r2SCAN gives AlRu5W4 in P4/mmm a unit cell volume of 145.0 Å³ and a number of formula units Z of 1.

SevenNet-0 (machine-learned potential) predicts that Al5As3Sb2 in Imm2 has a conventional cell volume of 517.5 Å³, a number of formula units Z of 2 and a volume per atom of 25.87 Å³.

PBEsol gives As2Ga3InN2 in Pm a volume of the conventional unit cell of 139.0 Å³ and a number of formula units Z of 1.

r2SCAN gives Ga3RhZr2 in Cm a volume of the conventional unit cell (Z = 2) of 207.5 Å³.

revPBE predicts that L21 GaMn2V has a volume of the conventional unit cell of 200.6 Å³ and a number of formula units Z of 4.

PET-OMat-S+D3(BJ) (machine-learned potential) gives ordered Mg0.5Zn0.5Se in R3m a cell volume (hexagonal axes, 12 atoms) of 291.1 Å³.

HSE06 gives O7TeZn4 in F-43m a cell volume of 628.8 Å³, a number of atoms in the cell of 48 and a volume per atom of 13.10 Å³.

MACE-MPA-0 (machine-learned potential) gives C3HfTa2 in P-3m1 a unit cell volume (Z = 1) of 69.17 Å³.

PBE gives AlN3Sc2 in C2/m a volume of the unit cell of 254.3 Å³ and a number of formula units Z of 4.

r2SCAN gives Ga2NbRh3 in P4/mmm a unit cell volume (Z = 1) of 85.24 Å³.

PET-MAD-S 1.6 (machine-learned potential) gives SbWAs3 in R-3c a volume of the conventional unit cell (hexagonal axes) of 645.1 Å³ and a number of atoms in the cell of 30.

PET-OMat-S (machine-learned potential) predicts that Ba2LiAg3Sn4 in P-4m2 has a volume of the conventional unit cell (10 atoms) of 275.9 Å³ and a volume per atom of 27.59 Å³.

PBEsol predicts that YTi2Rh3 in P4/mmm has a volume of the conventional unit cell (Z = 1) of 96.27 Å³ and a volume per atom of 16.05 Å³.

r2SCAN gives Al3Ba in Pmmm a unit cell volume of 419.4 Å³ and a number of formula units Z of 4.

r2SCAN+rVV10 predicts that RbRhSn3 in P63/mmc has a unit cell volume of 254.4 Å³ and a number of atoms in the cell of 10.

r2SCAN predicts that As4PaU in P21/m has a conventional cell volume of 269.9 Å³ and a number of atoms in the cell of 12.